Simulation summary

Q: What does r²SCAN give for the (111) surface of kappa-Co₃AlC (Pm3̄m, No. 221) (terminated by a half layer of C, with Co₃Al beneath)?
A: The isotropic surface stress f (tensile positive) is 2.2 N/m.

Q: What does PBEsol+D3 give for Mg₃Hg₄S₅Se₂ (R3m, No. 160)?
A: The average volume per atom is 24.3 Å³ per atom.

Q: What does r2SCAN+rVV10 give for MgSiS3 (P21/m) (at 600 K)?
A: The phonon thermal conductivity (κph) is 2.9 W/(m·K), the lattice contribution to thermal conductivity in the isotopically pure limit is 2.9 W/(m·K), the lattice thermal conductivity at a grain size of 100 nm is 2.4 W/(m·K), the lattice thermal diffusivity is 1.6 mm²/s, the CV is 1.84 MJ/(m³ K) and the heat-capacity-weighted mean anharmonic linewidth relative to frequency (%) is 5.1.

Q: What does r2SCAN+U give for LiVO(PO₄)·2H₂O (Cmce, No. 64)?
A: The electron effective mass is 7.80 mₑ.

Q: What does r2SCAN+D4 give for Y₂N (R3̄m, No. 166)?
A: The interlayer slip barrier per unit area is 5.21 meV/Å² and the interlayer sliding barrier (at the harder gap if there are two) is 5.21 meV/Å².

Q: What does HSE give for LaPb₂TaO₆ (I4/m, No. 87) (under 6 GPa pressure)?
A: The calculated direct gap Eg,dir is 2.936 eV.

Task: estimate the r²SCAN result for LaPdAl (Pbcm).
Answer: minimum palladium–aluminum bond distance d_min 2.68 Å and minimum lanthanum–palladium bond distance d_min 3.03 Å

Task: estimate the r²SCAN result for Ag₂Au₂Zn₇ (Imm2, No. 44).
Answer: density of states at the Fermi level 0.21 per eV per atom